First-principles data

Stillinger-Weber (force field) predicts that Cd2HgSeTe2 (space group P3m1) has a unit cell volume (6 atoms) of 190.6 Å³ and a volume per atom of 31.76 Å³.
PBEsol predicts that PbHCl (space group P63/mmc) has a conventional cell volume of 113.9 Å³ and a number of atoms in the cell of 6.
MACE-MPA-0 (machine-learned potential) predicts that RuAl2 (space group I4/mmm) has a volume of the unit cell (6 atoms) of 82.72 Å³.
r2SCAN+rVV10 gives CsCoO2 (space group Fd-3m) a unit cell volume (32 atoms) of 599.3 Å³ and a volume per atom of 18.73 Å³.
PBE+D3(BJ) predicts that KAgAlF5 (space group Pmmm) has a volume of the unit cell of 123.7 Å³, a number of formula units Z of 1 and a volume per atom of 15.47 Å³.
r2SCAN gives Li2YAsO4 (space group P2/m) a unit cell volume (Z = 1) of 90.49 Å³ and a volume per atom of 11.31 Å³.
r2SCAN gives AgAl3Te5 (space group P21) a unit cell volume of 567.5 Å³ and a number of atoms in the cell of 18.
PBE gives Cu2Cd3P10 (space group R3m) a unit cell volume (hexagonal axes) of 890.5 Å³, a number of atoms in the cell of 45 and a volume per atom of 19.79 Å³.
PBEsol predicts that Nb2PB (space group P63/mmc) has a unit cell volume (Z = 2) of 110.5 Å³.
BEEF-vdW predicts that InAl3PAs3 (space group Pmm2) has a cell volume of 194.7 Å³ and a number of formula units Z of 1.
r2SCAN+rVV10 gives Cs2Cu3InTe4 (space group Ibam) a unit cell volume (40 atoms) of 1193 Å³ and a volume per atom of 29.83 Å³.
r2SCAN gives RbCd4Bi3 (space group P4/mmm) a unit cell volume (8 atoms) of 266.1 Å³ and a volume per atom of 33.27 Å³.
PBEsol gives AuAl (space group Pnma) a unit cell volume of 136.2 Å³ and a number of atoms in the cell of 8.
MACE-MPA-0 (machine-learned potential) gives LaNiBN (space group P4/nmm) a volume of the unit cell of 105.5 Å³ and a number of atoms in the cell of 8.
LDA gives MgYCuAsP (space group Cm) a volume of the unit cell of 375.4 Å³ and a number of formula units Z of 4.
PBE predicts that Li2CuTeS3I (space group Cm) has a conventional cell volume (16 atoms) of 388.3 Å³.
r2SCAN+rVV10 gives AgGaNb2S5 (space group Pmn21) a cell volume of 340.2 Å³ and a number of formula units Z of 2.
HSE06+D3 gives PbThO4 (space group P21) a unit cell volume (48 atoms) of 666.2 Å³.
MACE-MPA-0+D3(BJ) (machine-learned potential) predicts that BaCaZr2O6 (space group I-42m) has a volume of the unit cell (20 atoms) of 284.1 Å³ and a volume per atom of 14.21 Å³.
PBE+SOC gives NaClF2 (space group R-3m) a unit cell volume (hexagonal axes) of 200.8 Å³, a number of formula units Z of 3 and a volume per atom of 16.73 Å³.
r2SCAN gives MoCrAl3Si (space group P4mm) a volume of the conventional unit cell of 87.84 Å³ and a number of formula units Z of 1.
r2SCAN gives CaFeCoAl2 (space group I-4m2) a cell volume V (10 atoms) of 172.5 Å³.
r2SCANh predicts that Ba2InSbO6 (space group Fm-3m) has a volume of the unit cell (Z = 4) of 564.8 Å³.
r2SCAN gives ThV2SiCP (space group P4/mmm) a unit cell volume (Z = 2) of 176.6 Å³.